Calculations on Cu2S2O7 (C2/c, No. 15) with r²SCAN yield an average QTAIM atomic volume of Cu of 16.2 Å³, an average QTAIM atomic volume of S of 3.8 Å³ and an average QTAIM atomic volume of O of 15.5 Å³.

Calculations on CaYbH2Cl2 (P4mm, No. 99) with r²SCAN yield an average QTAIM atomic volume of Ca of 12.9 Å³, an average QTAIM atomic volume of Yb of 15.6 Å³, an average QTAIM atomic volume of H of 9.4 Å³ and an average QTAIM atomic volume of Cl of 25.6 Å³.

With r²SCAN, we obtain for CuAlTeS (I212121, No. 24) a minimum Al–S interatomic distance of 2.31 angstrom, a minimum Cu–S interatomic distance of 2.35 angstrom and a minimum Cu–Te interatomic distance of 2.57 angstrom.

With r2SCAN+rVV10, we obtain for RbK3In2Cl6 (C2/m, No. 12) a minimum K–Cl interatomic distance of 3.08 angstrom, a minimum In–Cl interatomic distance of 3.17 angstrom and a minimum Rb–Cl interatomic distance of 3.23 angstrom.